1. KCu2NbS4 (Ama2, orthorhombic), n-type carriers: r2SCAN with spin–orbit coupling Seebeck coefficient at 300 K (doping 1e+18 per cm³) -700 μV/K, Seebeck coefficient at 300 K (doping 1e+19 per cm³) -502 μV/K, Seebeck coefficient at 300 K (doping 1e+20 per cm³) -306 μV/K, Seebeck coefficient at 300 K (doping 1e+21 per cm³) -121 μV/K
2. CaTi2O4(001) covered by Zn(0001): r2SCAN+rVV10 work of separation 1.36 J/m², shortest distance across 2.28 Å, contact potential 1.51 eV
3. Cs2OsP2 (Ibam, orthorhombic): r2SCAN+rVV10 reflectance (450 nm) 28 %, reflectance (550 nm) 25 %, reflectance (633 nm) 21 %, reflectance (650 nm) 20 %
4. 2H-lead iodide (P-3m1, trigonal), n-type carriers: HSE06 with spin–orbit coupling Seebeck coefficient at 900 K (doping 1e+18 per cm³) -570 μV/K, Seebeck coefficient at 900 K (doping 1e+19 per cm³) -373 μV/K, Seebeck coefficient at 900 K (doping 1e+20 per cm³) -191 μV/K, Seebeck coefficient at 900 K (doping 1e+21 per cm³) -58 μV/K
5. CaAl12Si4O27 (P-3, trigonal), (10-10) surface, terminated by O over AlO, O and O, from the bulk band edges: r2SCAN meta-GGA surface ionization energy 8.1 eV
6. melt-quenched amorphous Hf–O (33.3 at.% Hf and 66.7 at.% O), Pb_Hf, arithmetic mean over sites: HSE06 hybrid DFT (remark: this method failed its lab check; a learned potential made the glass) transition level above valence band (0/-2) 2.52 eV, transition level below conduction band (0/-2) 3.14 eV
7. La2Pt4AgSn3 (P-4m2): r2SCAN meta-GGA plasma frequency 4.04 eV, rms Fermi velocity 5.20 ×10⁵ m/s, resistivity times mean free path 17.1 ×10⁻¹⁶ Ω m², lowest plasma frequency 2.70 eV, highest plasma frequency 4.56 eV, resistivity times mean free path along best axis 13.7 ×10⁻¹⁶ Ω m²
8. Mg3CdZn2Se6 (Cm), neutral Mg vacancy (site 2 of 3), 36-atom cell, from the pure elements: PBEsol+D3(BJ) (remark: doubtful: it includes the strain energy of another functional's geometry) defect formation energy 5.1 eV
9. P-4m2 CdZnTe2(100) [zincblende (110)] on Pm-3m LaAlO3(110): r2SCAN+rVV10 work of separation 0.53 J/m², shortest distance across 1.91 Å, interface dipole 0.74 eV
10. Tl3La3HfS8 (R-3m, rhombohedral): HSE06 hybrid DFT theoretical least direct gap 1.93 eV, theoretical band gap with spin-orbit coupling 1.90 eV, theoretical least direct gap with spin-orbit coupling 1.90 eV
11. amorphous Si50N35H15 at 2.273 g/cm³: r2SCAN+rVV10 (remark: a learned potential made the glass; this method failed its lab check; its conductivities tend to be low) Allen-Feldman thermal conductivity (600 K) 0.904 W/(m K)
12. CsGeI3(11-20)/As2Se3(010) junction: r2SCAN+rVV10 with HSE06 band edges valence offset (film less substrate) 0.48 eV, conduction offset (film less substrate) -0.41 eV